r2SCAN run on monoclinic Na₂Er₂B₂TeO₁₀ [P2₁/c, #14] finished: largest phonon frequency in the Brillouin zone = 1473 1/cm, maximum longitudinal phonon frequency at the Gamma point = 1468 1/cm, average phonon wavenumber = 443 1/cm, Debye temperature from the first moment of the phonon density of states = 849 K, width of the widest forbidden frequency range between phonon bands = 213 1/cm, zero-point energy = 82.3 meV/atom
r2SCAN run on EuHgSn [P63mc] finished: largest phonon frequency in the Brillouin zone = 143 1/cm, average phonon wavenumber = 84 1/cm, Debye temperature from the first moment of the phonon density of states = 162 K, width of the widest forbidden frequency range between phonon bands = 12 1/cm, zero-point energy = 15.7 meV/atom, cV(298 K) = 0.156 J/g·K
r2SCAN run on tetragonal sodium zinc phosphide NaZnP [P4/nmm, #129] finished: largest phonon frequency in the Brillouin zone = 321 1/cm, maximum longitudinal phonon frequency at the Gamma point = 321 1/cm, average phonon wavenumber = 176 1/cm, Debye temperature from the first moment of the phonon density of states = 338 K, width of the widest forbidden frequency range between phonon bands = 0 1/cm, zero-point energy = 32.8 meV/atom
r2SCAN+rVV10 run on Rb2PtTe2 [Immm] finished: largest phonon frequency in the Brillouin zone = 185 1/cm, maximum longitudinal phonon frequency at the Gamma point = 185 1/cm, average phonon wavenumber = 94 1/cm, Debye temperature from the first moment of the phonon density of states = 179 K, width of the widest forbidden frequency range between phonon bands = 0 1/cm, zero-point energy = 17.4 meV/atom
r2SCAN+U run on FeO [C2/c] finished: largest phonon frequency in the Brillouin zone = 569 1/cm, maximum longitudinal phonon frequency at the Gamma point = 566 1/cm, average phonon wavenumber = 287 1/cm, Debye temperature from the first moment of the phonon density of states = 550 K, width of the widest forbidden frequency range between phonon bands = 0 1/cm, zero-point energy = 53.4 meV/atom; vs experimental value: FeO (cubic, Fm-3m): zone-centre LO phonon 526.6 cm⁻¹ (298 K, Fe1-xO, phonon dispersion spectrum); FeO (phase not stated): Debye temperature 360 K (calorimetric, from heat capacity near 40 K, apparently counted per formula unit rather than per atom)
r2SCAN run on pyrochlore Sm₂Tc₂O₇ finished: largest phonon frequency in the Brillouin zone = 737 1/cm, average phonon wavenumber = 340 1/cm, Debye temperature from the first moment of the phonon density of states = 653 K, width of the widest forbidden frequency range between phonon bands = 45 1/cm, zero-point energy = 63.3 meV/atom, cV(298 K) = 0.352 J/g·K
r2SCAN run on orthorhombic strontium manganese zirconium sulfide Sr₂MnZrS₅ [Cmc2₁, #36] finished: largest phonon frequency in the Brillouin zone = 364 1/cm, maximum longitudinal phonon frequency at the Gamma point = 359 1/cm, average phonon wavenumber = 184 1/cm, Debye temperature from the first moment of the phonon density of states = 353 K, width of the widest forbidden frequency range between phonon bands = 0 1/cm, zero-point energy = 34.3 meV/atom
r2SCAN run on trigonal barium gallium hydride BaGa₂H₂ [P3̄m1, #164] (remark: may be too low, without LO-TO splitting) finished: largest phonon frequency in the Brillouin zone = 1516 1/cm